Simulation summary

| compound | space group | method | result |
|---|---|---|---|
| Li2Sc2SiGe3O12 | P1, triclinic | GGA-PBE | cell volume 245.5 Å³; number of formula units Z 1 |
| RuGe2 | C2/m, monoclinic | r²SCAN | cell volume 186.7 Å³; number of atoms in the cell 12 |
| Sr9Mg4Sb9 | Pbam | r²SCAN | cell volume (Z = 2) 1481 Å³ |
| Ir3Cu2 | R-3m, rhombohedral | GGA-PBEsol | cell volume (hexagonal axes) 197.8 Å³; number of atoms in the cell 15; volume per atom 13.19 Å³ |
| MgCd2ZnTe2S2 | Cmm2 | r²SCAN | cell volume 444.5 Å³; number of formula units Z 2 |
| Ti12(PO4)N12 | I-43m, cubic | r²SCAN | cell volume (Z = 2) 582.9 Å³; volume per atom 10.05 Å³ |
| V3Sb2 | R-3m, rhombohedral | GGA-PBEsol | cell volume (hexagonal axes, Z = 6) 532.5 Å³ |
| Y4Co3Cu | Pmm2, orthorhombic | r²SCAN | cell volume 168.7 Å³; number of formula units Z 1; volume per atom 21.09 Å³ |
| CsNaO | P4/nmm, tetragonal | r²SCAN | cell volume 128.2 Å³; number of atoms in the cell 6; volume per atom 21.36 Å³ |
| C15 GdRh2 | - | GGA-PBE | cell volume (Z = 8) 434.6 Å³ |
| BaGa2Sn3 | P6/mmm, hexagonal | SevenNet-0 (machine-learned potential) | cell volume 173.8 Å³; number of atoms in the cell 6 |
| NaNi2O4 | Pm, monoclinic | r²SCAN | cell volume 75.95 Å³; number of formula units Z 1 |
| TiMoIr3Co3 | P-4m2, tetragonal | GGA-PBEsol | cell volume (8 atoms) 101.9 Å³ |
| HfFeGe | P-62m, hexagonal | SevenNet-0 (machine-learned potential) | cell volume 137.6 Å³; number of atoms in the cell 9 |
| Ga2BAs2Sb | I-4m2, tetragonal | GGA-PBEsol | cell volume 253.5 Å³; number of atoms in the cell 12 |
| Tl2HgSnTe4 | I-42m | r²SCAN | cell volume (Z = 2) 542.6 Å³ |